First-principles data

Crystal & Space group & System & Functional & Remark & Result \\
\hline
Li$_3$NaO$_4$Si & No. 88 & P at the Si position & r2SCAN with HSE06 band edges & further charges may be stable & unpaired-electron count n$_{unp}$ at a net charge of +1 0.00; unpaired-electron count n$_{unp}$ at a net charge of 0 1 \\
YMo2SbO9 & C2/c & Cr on Mo's site, site 8f at 0.25 0.19 0.7 & r2SCAN with HSE06 band edges & further charges may be stable & unpaired-electron count n$_{unp}$ at a net charge of 0 0.00; unpaired-electron count n$_{unp}$ at a net charge of -1 1; unpaired-electron count n$_{unp}$ at a net charge of -2 2 \\
sulvanite Cu3VS4 & P-43m & interstitial H & r2SCAN with HSE06 band edges & - & unpaired-electron count n$_{unp}$ at a net charge of +1 0.00; unpaired-electron count n$_{unp}$ at a net charge of 0 1; unpaired-electron count n$_{unp}$ at a net charge of -1 0.00 \\
C15H13F & Cc & H vacancy, site 4a at 0.3 0.29 0.17 & r2SCAN+rVV10 with HSE06 band edges & - & unpaired-electron count n$_{unp}$ at a net charge of 0 1; unpaired-electron count n$_{unp}$ at a net charge of -1 0.00 \\
Hg2GeO4 & Fddd & interstitial O & r2SCAN+rVV10 with HSE06 band edges & further charges may be stable & unpaired-electron count n$_{unp}$ at a net charge of +2 0.00; unpaired-electron count n$_{unp}$ at a net charge of +1 1; unpaired-electron count n$_{unp}$ at a net charge of 0 0.00; unpaired-electron count n$_{unp}$ at a net charge of -2 0.00 \\
K2NiF4-type dibarium stannate & - & Sn self-interstitial & r2SCAN with HSE06 band edges & - & unpaired-electron count n$_{unp}$ at a net charge of +4 0.00; unpaired-electron count n$_{unp}$ at a net charge of +2 0.00; unpaired-electron count n$_{unp}$ at a net charge of 0 0.00; unpaired-electron count n$_{unp}$ at a net charge of -1 1; unpaired-electron count n$_{unp}$ at a net charge of -2 0.00 \\
ordered Sn$_{0.25}$Ge$_{0.75}$O$_2$ & No. 71 & N at the O position, 4j site at (0.5, 0, 0.31) & r2SCAN with HSE06 band edges & - & unpaired-electron count n$_{unp}$ at a net charge of 0 1; unpaired-electron count n$_{unp}$ at a net charge of -1 0.00 \\